First-principles data

orthorhombic CuIrTi in Cmcm, #63 was studied in HSEsol, where its cell volume V (Z = 4) equals 163.4 Å³ and its volume per atom equals 13.61 Å³.
monoclinic In$_2$RbCsCl$_6$ in Cm, #8 was studied in PBEsol, where its cell volume V equals 727.0 Å³ and its number of formula units Z equals 2.
Within HSE06, tetragonal Co$_4$TaSi$_5$ in P4/mmm, #123 is found to have a cell volume V of 112.1 Å³ and a number of atoms in the cell of 10.
Within PBEsol, triclinic AgSrI$_5$Br in P1, #1 is found to have a cell volume V of 323.4 Å³, a number of formula units Z of 1 and a volume per atom of 40.42 Å³.
Within LDA, orthorhombic TiSnO$_2$Se in Pmm2, #25 (remark: doubtful) is found to have a cell volume V of 81.34 Å³ and a number of formula units Z of 1.
Within HSE06+D3, ZnBr2 in I41/acd is found to have a cell volume V of 2727 Å³ and a number of formula units Z of 32.
tetragonal TaTiGe in P4/nmm, #129 was studied in HISS, where its cell volume V equals 100.6 Å³, its number of atoms in the cell equals 6 and its volume per atom equals 16.77 Å³.
Within PBE, DyNi₂B₂ (dysprosium nickel boride) in C2/c, no. 15 is found to have a cell volume V of 241.8 Å³ and a number of formula units Z of 4.
KTaO3 in Pm-3m was studied in r2SCAN, where its cell volume V equals 63.80 Å³, its number of atoms in the cell equals 5 and its volume per atom equals 12.76 Å³.
Sr3TlSn3Bi in Pm was studied in r2SCAN, where its cell volume V equals 267.8 Å³ and its number of formula units Z equals 1.
Within r2SCAN, orthorhombic PtNi$_2$ in Immm, #71 is found to have a cell volume V (Z = 2) of 73.92 Å³.
cubic IrZrLiGe in F-43m, #216 was studied in PBEsol, where its cell volume V (Z = 4) equals 239.8 Å³.
Within r2SCAN+D3(BJ), CaBe2P2 in P-3m1 is found to have a cell volume V (5 atoms) of 79.03 Å³ and a volume per atom of 15.81 Å³.
cubic NbTaCaO$_6$ in F-43m, #216 was studied in PBEsol, where its cell volume V equals 483.1 Å³ and its number of formula units Z equals 4.
trigonal VTa$_5$C$_6$ in P-3m1, #164 was studied in PBEsol, where its cell volume V (Z = 1) equals 127.2 Å³ and its volume per atom equals 10.60 Å³.
monoclinic SnCdNa$_2$S$_4$ in C2, #5 was studied in LDA, where its cell volume V equals 402.1 Å³, its number of formula units Z equals 2 and its volume per atom equals 25.13 Å³.